Calculated properties

When CsS3Br (R3m) is calculated with GGA-PBEsol, the unit cell volume (hexagonal axes, 15 atoms) is 488.7 Å³.
We ran SevenNet-0 (machine-learned potential) on tetragonal LuGaO3 (#140) and found that its unit cell volume is 218.3 Å³ and its number of atoms in the cell is 20.
When C15 ZrMo2 is calculated with PET-OMat-S (machine-learned potential), the unit cell volume is 441.3 Å³ and the number of formula units Z is 8.
When cubic Ca2AlTaO6 (#225) is calculated with r²SCAN, the unit cell volume (Z = 4) is 451.0 Å³ and the volume per atom is 11.27 Å³.